According to r2SCAN meta-GGA, BaSr4Al9 (R-3m, No. 166) has a density of states at the Fermi energy of 0.42 per eV per atom.

According to r²SCAN with spin–orbit coupling, CoNiCuAl (F-43m) has a m_orb(Co) for M ∥ [1 −1 1] of 0.055 μ_B, a m_orb(Ni) for M ∥ [1 −1 1] of -0.002 μ_B, a m_orb(Co) for M ∥ [110] of 0.053 μ_B and a m_orb(Ni) for M ∥ [110] of 0.006 μ_B.

According to r²SCAN+rVV10, C8H18Si2 (P2_1/c, No. 14) has an atomic volume of 9.9 Å^3/atom.

At the r2SCAN meta-GGA level, YSnS (P4/nmm) shows a free-carrier plasma energy without interband screening of 5.41 eV, an unscreened plasma energy (minimum over polarisation directions) of 1.87 eV, an energy of the lowest plasmon mode of 16.30 eV, a total solar absorptance of an opaque surface of 48 % and a width of the energy range where the principal components of Re ε differ in sign of 0.74 eV.

According to r2SCAN meta-GGA, VGe2 (I4/mcm, No. 140) has a formation energy per atom of -0.07 eV per atom.

At the MS-B86bl level, ZrNbCr4 (F-43m, No. 216) shows an atomic volume of 14.2 Å^3/atom.

At the r²SCAN with HSE06 band edges level, zirconium-site aluminum in orthorhombic PbZrO3 (Δμ at the growth limit of lowest defect ΔHf) shows a formation energy ΔEf with the Fermi level at the center of the bandgap of 0.31 eV.

At the r²SCAN+rVV10 level, the tetragonal TiAl (101)/rhombohedral AlF3 (10-11) interface shows a smallest cross-interface atomic separation of 1.94 Å and an interfacial dipole of -2.19 eV.

According to HSE06 hybrid DFT, nitrogen-site selenium in a-Si–N–O (40 at.% Si, 40 at.% N and 20 at.% O) (remark: this method missed its lab check in oxides; a learned potential made the glass) has a standard deviation of the site distribution of vertical levels for the 0 to -1 transition, referenced to the valence band top of 1.21 eV.

According to r2SCAN meta-GGA, CaCrO4 (Cmcm, No. 63) has a conduction-band density-of-states effective mass of 6.1 m0, an effective density of states at the conduction band edge at room temperature of 3.8e+20 per cm³, a splitting between the lowest and second-lowest conduction bands of 0.00 eV, a hole effective mass of 2.5 m0, a DOS effective mass m*_DOS (holes) of 6.1 m0 and a hole effective density of states (Nv) at room temperature of 3.8e+20 per cm³.

At the DD-RSH-CAM level, a tellurium-site vacancy in BaCa5Te6 (C2/m, No. 12) (on the 8j site with fractional coordinates 0.24, 0.33, 0.74) (remark: further charges may be stable) shows a transition level ε(2+/+) measured from the VBM of 1.54 eV, a transition level ε(2+/+) measured down from the CBM of 1.15 eV, a transition level ε(+/0) measured from the VBM of 2.25 eV and a transition level ε(+/0) measured down from the CBM of 0.43 eV.

According to r²SCAN+rVV10, Tl6MgCl8 (Fm-3m, No. 225) has an energy above the convex hull of 58 meV per atom, an atomization energy per atom of 3.13 eV per atom, a ρ_calc of 5.16 g/cm^3 and a heat of formation with spin-orbit effects included of -1.297 eV per atom.

According to r2SCAN meta-GGA, Al2In2BN2As3 (Pm) (remark: doubtful: it includes the strain energy of another functional's geometry) has an enthalpy of mixing ΔH_mix from the R3m end members In4BN2As3 and Al4BN2As3 of 3.337 meV per atom.

According to r²SCAN+rVV10, Ra4Te3Se (Cmmm) has a calculated minimum direct band gap of 2.16 eV and a calculated electronic band gap Eg with SOC included of 1.91 eV.

At the r2SCAN meta-GGA level, Sn2MnReO6 (Fm-3m, No. 225) (at the lattice parameters of Pb2MnReO6) (remark: doubtful) shows an average DOS within approximately ±0.2 eV of the Fermi level of 0.437 states/eV per atom, a spin polarisation near the Fermi level of -35.84 % and a maximum site-projected spin moment of 4.300 μ_B.

At the r²SCAN and r²SCAN+rVV10 level, Mo2SeS3 (P3m1) (remark: signs depend on the cell's orientation) shows a linear electrooptic coefficient r33 (ionic term) of -0.21 pm/V, a linear electrooptic coefficient r51 (ionic term) of -0.02 pm/V, a linear electrooptic coefficient r22 (ionic term) of 0.00 pm/V and a linear electrooptic coefficient r13 (ionic term) of -0.03 pm/V.

According to r2SCAN meta-GGA, PtAu5 (C2/m, No. 12) (remark: metallic, and in good metals electrons carry most of the heat) has a B/G of 7.14, a longitudinal speed of sound of 3.24 km/s, a shear sound velocity of 1.11 km/s, a Debye sound velocity vD of 1.27 km/s, a ΘD of 146 K and a minimal lattice thermal conductivity (k_min) of 0.46 W m-1 K-1.

At the r2SCAN meta-GGA level, Ca3Hf3WN8 (R-3m, No. 166) shows a bulk modulus B of 172 GPa.

According to HSE06 hybrid DFT, Ta5Au (Cmmm) has an average DOS within approximately ±0.2 eV of the Fermi level of 0.674 states/eV per atom.

At the r2SCAN meta-GGA level, Fe3Zn4 (P6_3/m, No. 176) shows a Fermi-level DOS projected onto Fe 3d orbitals (per eV per Fe atom) of 0.47 and a Fermi-level DOS projected onto Zn 3d orbitals (per eV per Zn atom) of 0.008.

According to rMS-RPBEl, Ru6ZnSi (P4/mmm) has a formation energy per atom of 0.04 eV per atom.

At the revTPSS level, lacunar spinel GaV4Se8 (F-43m, No. 216) shows a spin moment at the V site of 1.17 μ_B.

At the MACE-MPA-0 (machine-learned potential) level, TiMn2Ga (Fm-3m) (-1.2% biaxial strain in the (001) plane) shows a wavenumber of the lowest-lying optical phonon at the Brillouin zone centre (negative if imaginary) of 197.2 1/cm.

According to r²SCAN+rVV10, YSb3S6 (P2_1/m, No. 11) has an atomic volume of 24.4 Å^3/atom.